compound; space group; method; result
GdCl2F; C2/c, monoclinic; r2SCAN; unit cell volume (Z = 4) 341.0 Å³
K2AlF5; P4/mmm; r2SCAN+rVV10; "unit cell volume 125.0 Å³; number of atoms in the cell 8"
Sb2S2BrCl; Pmn21, orthorhombic; HSE06+D3; "unit cell volume 295.2 Å³; number of formula units Z 2; volume per atom 24.60 Å³"
BiVO3; Cc; r2SCAN+U; "unit cell volume 247.8 Å³; number of atoms in the cell 20"
V2CS2; P-3m1, trigonal; r2SCAN+rVV10; "unit cell volume 67.85 Å³; number of atoms in the cell 5"
GaAl4P5; Cm, monoclinic; PBEsol; "unit cell volume 408.0 Å³; number of formula units Z 2; volume per atom 20.40 Å³"
beta-Ti3Au; Pm-3n, cubic; OFR2; "unit cell volume 129.3 Å³; number of atoms in the cell 8; volume per atom 16.16 Å³"
Mg3Hg3S4Te2; P3m1, trigonal; LDA; "unit cell volume 320.8 Å³; number of formula units Z 1"
Sr2Ni3ZnGa4; P-4m2; PBEsol; unit cell volume (10 atoms) 177.8 Å³
SrPtCuZn; R3m; BLYP; unit cell volume (hexagonal axes, 12 atoms) 278.4 Å³
RbCsZn2P2; P-3m1, trigonal; SevenNet-0 (machine-learned potential); "unit cell volume 165.4 Å³; number of formula units Z 1"
Na2PdF4; P21/c; r2SCAN; unit cell volume (14 atoms) 187.7 Å³